Calculated properties

| formula | symmetry | method | remark | result |
|---|---|---|---|---|
| monoclinic LiSr2SiO4F | P2_1/m | DFT-r2SCAN | - | Fröhlich coupling constant α for electrons 3.35; electron polaron stabilization energy 173 meV; e⁻ polaron eff. mass 1.0 m_0; dimensionless Fröhlich hole–phonon coupling constant 8.53; average LO phonon energy 49 meV |
| monoclinic AsS2 | P2_1 | r2SCAN and r2SCAN+rVV10 | signs depend on the cell's orientation | electronic term of the EO tensor element r22 -3.19 pm/V; electronic term of the EO tensor element r12 -0.11 pm/V; electronic term of the EO tensor element r32 0.01 pm/V; electronic term of the EO tensor element r43 0.01 pm/V; electronic term of the EO tensor element r61 -0.12 pm/V; electronic term of the EO tensor element r41 -0.10 pm/V |
| trigonal TlAgPuCl6 | P-31c | r2SCAN+U | - | Cl quadrupolar coupling magnitude 11.5 MHz; highest Cl NQR frequency 6.30 MHz |
| monoclinic Na4CoTeO6 | P2/c | r2SCAN+U | - | electron effective mass at 8° from [101] 0.44 m_0; electron effective mass along b 0.46 m_0; electron effective mass at 6° from [10−1] 0.47 m_0 |